BiITe/WSi2N4 bilayer by HSE06 with r2SCAN's spin-orbit shift -> calculated band gap of WSi2N4 2.73 eV
MoSeS/PbI2 bilayer by HSE06 with r2SCAN's spin-orbit shift -> calculated band gap of PbI2 2.54 eV, calculated band gap of MoSeS 1.94 eV
WTeS/arsenene bilayer by HSE06 with r2SCAN's spin-orbit shift -> calculated band gap of arsenene 2.117 eV, calculated band gap of WTeS 1.649 eV
PtSeS/WS2 bilayer by HSE06 with r2SCAN's spin-orbit shift -> calculated band gap of WS2 2.04 eV, calculated band gap of PtSeS 2.11 eV
WSe2/MoSe2 bilayer by HSE06 with r2SCAN's spin-orbit shift -> calculated band gap of MoSe2 1.79 eV, calculated band gap of WSe2 1.72 eV
MoSSe/PtTeS bilayer by HSE06 with r2SCAN's spin-orbit shift -> calculated band gap of PtTeS 1.23 eV, calculated band gap of MoSSe 1.94 eV